DFT results

Within r2SCAN+rVV10, Cd(NH₂)I (No. 25) is found to have a cell volume V of 91.05 Å³, a number of atoms in the cell of 5 and a volume per atom of 18.21 Å³.